Simulation summary

Crystal & Symmetry & Theory & Remark & Result \\
\hline
Fe2V(PO4)3 & C2/c & r2SCAN+U & - & maximum phonon frequency 1272 cm-1; highest LO phonon frequency at Γ 1272 cm-1; average phonon frequency 490 cm-1; equivalent Debye temperature for the first phonon frequency moment 940 K; largest gap in the phonon spectrum 177 cm-1; E$_{ZPE}$ 91.1 meV atom⁻¹ \\
V$_4$Rb$_2$O$_9$ & P4$_2$/m, tetragonal & r2SCAN+U & - & maximum phonon frequency 1026 cm-1 \\
MoO$_2$Te & P-1, triclinic & r2SCAN+U & may be too low, without LO-TO splitting & maximum phonon frequency 524 cm-1 \\
TaAlSr$_4$O$_8$ & Cmmm, orthorhombic & r²SCAN & - & maximum phonon frequency 854 cm-1; average phonon frequency 316 cm-1; equivalent Debye temperature for the first phonon frequency moment 607 K; largest gap in the phonon spectrum 25 cm-1; E$_{ZPE}$ 58.8 meV atom⁻¹; specific heat c$_v$ at 298 K 0.409 J/(g K) \\
Mn$_4$Be$_3$Ge$_3$O$_{12}$S & P-43n, cubic & r2SCAN+U & - & maximum phonon frequency 882 cm-1; average phonon frequency 425 cm-1; equivalent Debye temperature for the first phonon frequency moment 815 K; largest gap in the phonon spectrum 83 cm-1; E$_{ZPE}$ 79.0 meV atom⁻¹; specific heat c$_v$ at 298 K 0.580 J/(g K) \\
TaLuO$_4$ & P2$_1$/c, monoclinic & r²SCAN & - & maximum phonon frequency 871 cm-1 \\
Ti3RuO8 & Immm & r²SCAN & has imaginary modes; may be too low, without LO-TO splitting & maximum phonon frequency 808 cm-1 \\
stillwellite-type LaSiBO$_5$ & P3$_1$, trigonal & r²SCAN & - & maximum phonon frequency 1156 cm-1; highest LO phonon frequency at Γ 1145 cm-1; average phonon frequency 519 cm-1; equivalent Debye temperature for the first phonon frequency moment 996 K; largest gap in the phonon spectrum 27 cm-1; E$_{ZPE}$ 96.6 meV atom⁻¹ \\
wurtz-stannite AgCd2GaSe4 & Pmn21 & r2SCAN+rVV10 & - & maximum phonon frequency 260 cm-1; highest LO phonon frequency at Γ 260 cm-1; average phonon frequency 132 cm-1; equivalent Debye temperature for the first phonon frequency moment 253 K; largest gap in the phonon spectrum 27 cm-1; E$_{ZPE}$ 24.5 meV atom⁻¹ \\
NbAs & I4$_1$md, tetragonal & r²SCAN & may be too low, without LO-TO splitting & maximum phonon frequency 292 cm-1 \\
YP$_5$O$_{14}$ & C2/c, monoclinic & r²SCAN & - & maximum phonon frequency 1404 cm-1; average phonon frequency 545 cm-1; equivalent Debye temperature for the first phonon frequency moment 1045 K; largest gap in the phonon spectrum 146 cm-1; E$_{ZPE}$ 101.3 meV atom⁻¹; specific heat c$_v$ at 298 K 0.655 J/(g K) \\
BaB2S6 & Cmce & r²SCAN & - & maximum phonon frequency 762 cm-1; average phonon frequency 322 cm-1; equivalent Debye temperature for the first phonon frequency moment 619 K; largest gap in the phonon spectrum 108 cm-1; E$_{ZPE}$ 60.0 meV atom⁻¹; specific heat c$_v$ at 298 K 0.504 J/(g K) \\
ScCoBa$_3$O$_6$ & R-3c, rhombohedral & r2SCAN+U & - & maximum phonon frequency 591 cm-1; highest LO phonon frequency at Γ 591 cm-1; average phonon frequency 295 cm-1; equivalent Debye temperature for the first phonon frequency moment 565 K; largest gap in the phonon spectrum 0 cm-1; E$_{ZPE}$ 54.8 meV atom⁻¹ \\
ScNaP$_2$S$_6$ & Fdd2, orthorhombic & r²SCAN & - & maximum phonon frequency 615 cm-1; average phonon frequency 262 cm-1; equivalent Debye temperature for the first phonon frequency moment 502 K; largest gap in the phonon spectrum 101 cm-1; E$_{ZPE}$ 48.7 meV atom⁻¹; specific heat c$_v$ at 298 K 0.658 J/(g K) \\
Cu6ZrWS8 & F-43m & r²SCAN & - & maximum phonon frequency 439 cm-1; average phonon frequency 205 cm-1; equivalent Debye temperature for the first phonon frequency moment 394 K; largest gap in the phonon spectrum 109 cm-1; E$_{ZPE}$ 38.2 meV atom⁻¹; specific heat c$_v$ at 298 K 0.395 J/(g K) \\
BiScSe3 & P21/m & r2SCAN+rVV10 & - & maximum phonon frequency 295 cm-1; highest LO phonon frequency at Γ 295 cm-1; average phonon frequency 132 cm-1; equivalent Debye temperature for the first phonon frequency moment 254 K; largest gap in the phonon spectrum 0 cm-1; E$_{ZPE}$ 24.6 meV atom⁻¹ \\